Computed values

According to HSE06, intermetallic NbAu$_{2}$Ga (space group Cmmm, No. 65) has a cell volume (Z = 2) of 136.3 Å³.
At the r²SCAN level, SrAl2O4 (space group P21/c) shows a cell volume V of 758.8 Å³ and a number of formula units Z of 8.
According to PBEsol, intermetallic Ag$_{12}$In$_{3}$Au (space group Fmm2, No. 42) has a unit cell volume (64 atoms) of 1116 Å³.
According to PBE+U, Ba2CoB6O12 (space group R-3) has a unit cell volume (hexagonal axes) of 749.7 Å³ and a number of atoms in the cell of 63.